Simulation summary

According to r2SCAN, ZrZn₂Sn (#123) has a formation energy of -0.35 eV/atom. At the r²SCAN+SOC level, Sr2La2MgTi3O12 (P1) shows a valence spin splitting of 0.00 meV and a conduction spin splitting of 0.00 meV. At the LDA level, Al₄N₂AsSb (#156) (at p = 5 GPa) shows a density of states within about 0.2 eV of the Fermi level of 0.269 states/eV per atom. According to r²SCAN+rVV10, Pnma Ir2Si(010) on Fd-3m Si(110) (remark: this method failed a lab check: work of separation) has a work of separation of 4.26 J/m².